We ran r2SCAN, with the LDA for the positron on W2C (space group P-31m) and found that its bulk positron lifetime is 107 ps.